the Bethe-Salpeter equation for an X-ray absorption spectrum (on r2SCAN's bands) gives Tl2BaO2 (R-3m) a cross-section at the first peak of the O K edge by the Bethe-Salpeter equation of 2.49 Mb.